Calculated properties

TiTaCu2Ge4 (P4mm), neutral Ge vacancy (next to 4 Ge, 2 Ta and 2 Ti), 32-atom cell, from the pure elements by mBEEF (remark: doubtful: it includes the strain energy of another functional's geometry) => formation energy 1.3 eV
RhV2C (P63/mmc) by DFT-r2SCAN => mean Bader basin volume (V) 8.7 Å³, mean Bader basin volume (Rh) 18.0 Å³, mean Bader basin volume (C) 10.1 Å³